Calculated properties

1. Co₂F₇KTl₂ (C2, monoclinic): r2SCAN+U shifted to the HSE06 gap static index of refraction (electronic only) 1.75, electronic dielectric constant 3.07, RI at 589 nm 1.79, long-wavelength Δn 0.031, optical anisotropy Δn (589 nm) 0.037, Abbe number 30
2. CaMg₆MnO₈ (P4/mmm, tetragonal): r2SCAN+U shifted to the HSE06 gap static index of refraction (electronic only) 1.78, electronic dielectric constant 3.17, RI at 589 nm 1.80, long-wavelength Δn 0.024, optical anisotropy Δn (589 nm) 0.026, Abbe number 47
3. Sr4PbCeO8 (P2/m): r2SCAN shifted to the HSE06 gap static index of refraction (electronic only) 2.00, electronic dielectric constant 4.00, RI at 589 nm 2.07, long-wavelength Δn 0.050, optical anisotropy Δn (589 nm) 0.057, Abbe number 19
4. F₆GeIn₂ (Fm3̄m, cubic): r2SCAN shifted to the HSE06 gap static index of refraction (electronic only) 1.75, electronic dielectric constant 3.05, RI at 589 nm 1.80, Abbe number 20, direct absorption edge (α = 1 μm⁻¹) 4.62 eV, computed offset of the absorption onset above the band gap 0.12 eV
5. GeLiS₃Sc (P2₁/m, monoclinic): r2SCAN+rVV10 shifted to the HSE06 gap static index of refraction (electronic only) 2.71, electronic dielectric constant 7.34, RI at 589 nm 3.02, long-wavelength Δn 0.258, optical anisotropy Δn (589 nm) 0.436, direct absorption edge (α = 1 μm⁻¹) 1.96 eV
6. C₅H₆N₄O (P2₁, monoclinic): r2SCAN+rVV10 shifted to the HSE06 gap static index of refraction (electronic only) 1.89, electronic dielectric constant 3.57, RI at 589 nm 1.99, long-wavelength Δn 0.393, optical anisotropy Δn (589 nm) 0.479, Abbe number 9.1
7. Cl₄CoHg (P4̄2c, tetragonal): r2SCAN+U+rVV10 shifted to the HSE06 gap static index of refraction (electronic only) 1.86, electronic dielectric constant 3.46, RI at 589 nm 1.91, long-wavelength Δn 0.015, optical anisotropy Δn (589 nm) 0.018, Abbe number 21
8. Ca₃S₄Sb₂Te₂ (R3̄m, rhombohedral): r2SCAN shifted to the HSE06 gap + SOC static index of refraction (electronic only) 3.25, electronic dielectric constant 10.6, RI at 589 nm 4.05, long-wavelength Δn 0.237, optical anisotropy Δn (589 nm) 0.652, direct absorption edge (α = 1 μm⁻¹) 1.31 eV
9. Br₆H₂Re (P2₁/c, monoclinic): r2SCAN+rVV10 shifted to the HSE06 gap static index of refraction (electronic only) 2.20, electronic dielectric constant 4.84, RI at 589 nm 2.39, long-wavelength Δn 0.352, optical anisotropy Δn (589 nm) 0.490, direct absorption edge (α = 1 μm⁻¹) 2.48 eV
10. B₇Bi₃O₁₂ (P1̄, triclinic): r2SCAN shifted to the HSE06 gap + SOC static index of refraction (electronic only) 2.69, electronic dielectric constant 7.22, RI at 589 nm 2.10, long-wavelength Δn 1.320, optical anisotropy Δn (589 nm) 1.211, direct absorption edge (α = 1 μm⁻¹) 0.74 eV
11. MnO₆Sc₂Sn (R3, rhombohedral): r2SCAN+U shifted to the HSE06 gap static index of refraction (electronic only) 2.00, electronic dielectric constant 4.00, RI at 589 nm 2.04, long-wavelength Δn 0.048, optical anisotropy Δn (589 nm) 0.051, Abbe number 32
12. NaYSi2O6 (C2/c): r2SCAN shifted to the HSE06 gap static index of refraction (electronic only) 1.65, electronic dielectric constant 2.74, RI at 589 nm 1.67, long-wavelength Δn 0.014, optical anisotropy Δn (589 nm) 0.015, Abbe number 67
13. BaCeCrO₆Sr (P1, triclinic): r2SCAN+U shifted to the HSE06 gap static index of refraction (electronic only) 2.20, electronic dielectric constant 4.86, RI at 589 nm 2.30, long-wavelength Δn 0.078, optical anisotropy Δn (589 nm) 0.114, direct absorption edge (α = 1 μm⁻¹) 3.00 eV
14. Cl₆Hg₂TlU (Fm3̄m, cubic): r2SCAN+U shifted to the HSE06 gap static index of refraction (electronic only) 1.92, electronic dielectric constant 3.68, RI at 589 nm 1.85, direct absorption edge (α = 1 μm⁻¹) 1.86 eV, computed offset of the absorption onset above the band gap 0.01 eV, direct absorption edge (α = 10 μm⁻¹) 3.40 eV
15. AgBa₂CuF₂S₂ (P4̄m2, tetragonal): r2SCAN shifted to the HSE06 gap static index of refraction (electronic only) 2.19, electronic dielectric constant 4.80, RI at 589 nm 2.30, long-wavelength Δn 0.078, optical anisotropy Δn (589 nm) 0.112, direct absorption edge (α = 1 μm⁻¹) 2.76 eV
16. CsLiZrSe3 (P21/m): r2SCAN+rVV10 shifted to the HSE06 gap static index of refraction (electronic only) 2.47, electronic dielectric constant 6.10, RI at 589 nm 2.99, long-wavelength Δn 0.278, optical anisotropy Δn (589 nm) 0.944, direct absorption edge (α = 1 μm⁻¹) 2.02 eV
17. Li3Mn2PaSe6 (C2/m): r2SCAN shifted to the HSE06 gap static index of refraction (electronic only) 2.63, electronic dielectric constant 6.90, RI at 589 nm 2.95, long-wavelength Δn 0.190, optical anisotropy Δn (589 nm) 0.332, direct absorption edge (α = 1 μm⁻¹) 2.42 eV
18. CeMn₃O₁₂Ra₄ (R3̄m, rhombohedral): r2SCAN+U shifted to the HSE06 gap static index of refraction (electronic only) 2.21, electronic dielectric constant 4.89, RI at 589 nm 2.30, long-wavelength Δn 0.091, optical anisotropy Δn (589 nm) 0.110, Abbe number 18
19. AsCl₆NiRb (P312, trigonal): r2SCAN+U+rVV10 shifted to the HSE06 gap static index of refraction (electronic only) 1.90, electronic dielectric constant 3.61, RI at 589 nm 1.96, long-wavelength Δn 0.046, optical anisotropy Δn (589 nm) 0.055, Abbe number 20
20. AgIrLa₂O₆ (R3̄, rhombohedral): r2SCAN shifted to the HSE06 gap static index of refraction (electronic only) 2.90, electronic dielectric constant 8.42, RI at 589 nm 2.18, long-wavelength Δn 0.161, optical anisotropy Δn (589 nm) 0.283, direct absorption edge (α = 1 μm⁻¹) 1.34 eV
21. Li4US4 (C2/m): r2SCAN shifted to the HSE06 gap static index of refraction (electronic only) 2.08, electronic dielectric constant 4.32, RI at 589 nm 2.18, long-wavelength Δn 0.180, optical anisotropy Δn (589 nm) 0.279, direct absorption edge (α = 1 μm⁻¹) 3.03 eV
22. Mo₃Se₄Te₂ (P6̄m2, hexagonal): r2SCAN+rVV10 shifted to the HSE06 gap static index of refraction (electronic only) 3.72, electronic dielectric constant 13.8, RI at 589 nm 4.22, long-wavelength Δn 0.832, optical anisotropy Δn (589 nm) 0.860, direct absorption edge (α = 1 μm⁻¹) 1.50 eV
23. O₁₅P₅Sn₂ (Pc, monoclinic): r2SCAN shifted to the HSE06 gap static index of refraction (electronic only) 1.73, electronic dielectric constant 2.99, RI at 589 nm 1.72, long-wavelength Δn 0.006, optical anisotropy Δn (589 nm) 0.103, direct absorption edge (α = 1 μm⁻¹) 1.78 eV
24. CuP₂S₆V (P1, triclinic): r2SCAN+rVV10 shifted to the HSE06 gap static index of refraction (electronic only) 2.60, electronic dielectric constant 6.76, RI at 589 nm 3.13, long-wavelength Δn 0.427, optical anisotropy Δn (589 nm) 0.704, direct absorption edge (α = 1 μm⁻¹) 2.04 eV